## HfNb8 [C2/m]
r²SCAN results
width of hyperbolic range: 0.00 eV
mean interband ε2 from 800 to 2500 nm: 45

## LaZnIn₃ [#119]
r²SCAN results
width of hyperbolic range: 0.00 eV
mean interband ε2 from 800 to 2500 nm: 41

## CaIrSi₃ [#107]
r²SCAN results
width of hyperbolic range: 0.00 eV
mean interband ε2 from 800 to 2500 nm: 44

## Sr₂NiIrIn₄ [#38]
r²SCAN results
width of hyperbolic range: 0.00 eV
mean interband ε2 from 800 to 2500 nm: 33

## Y₂NiPt₄Al₃ [#115]
r²SCAN results
width of hyperbolic range: 0.00 eV
mean interband ε2 from 800 to 2500 nm: 42

## Mg5Au6In [Immm]
r²SCAN results
width of hyperbolic range: 0.00 eV
mean interband ε2 from 800 to 2500 nm: 44

## Ag₄F₃ [#38]
r²SCAN results
width of hyperbolic range: 1.13 eV
mean interband ε2 from 800 to 2500 nm: 2.9

## Ba₂Mg [#123]
r²SCAN results
width of hyperbolic range: 0.00 eV
mean interband ε2 from 800 to 2500 nm: 25